Computed values

crystal, symmetry, case, theory, remark, ΔE_sub [eV]
ZrSSe, "P1, No. 1", "gallium-on-zirconium substitution (GaZr) (next to 3 S and 3 Se), site fraction 1/12", MACE-MPA-0 (machine-learned potential), doubtful: it includes the strain energy of another functional's geometry, 3.9
In5AlN6, P3m1, "Si substituting for In (site 1 of 5), 1 in 15", PET-OMAD-S (machine-learned potential), -, -2.8
Ga5AlN3P3, "P3m1, No. 156", "carbon-on-nitrogen substitution (CN) (next to 4 Ga), site fraction 1/12", r²SCAN, -, 1.3